Simulation summary

According to PBEsol on HSE06 bands, p-type transport in B4 Mg1 (space group Pnma) (remark: Along at least one direction, the mobility isn't converged) has an effective density of states (300 K) of 0.56 ×10¹⁹ per cm³, a modelled thermopower at 300 K for a carrier density of 1 × 10¹⁸ cm⁻³ of 330 uV/K, a highest model-predicted power factor (PF) at 300 K of 9.2 μW/(cm K²), a high-frequency dielectric constant ε∞ of 10.8, an εs of 22.0 and a high-energy cut-off of the phonon spectrum of 141 meV.